Calculated properties

According to PBEsol, Sc3SnTe2 [Immm] (remark: without LO-TO splitting) has a highest phonon wavenumber at q = 0 (without LO–TO splitting) of 222 1/cm. At the r2SCAN level, ordered CsSr0.5Ca0.5Br3 [#225] (remark: without LO-TO splitting) shows a highest phonon wavenumber at q = 0 (without LO–TO splitting) of 211 1/cm.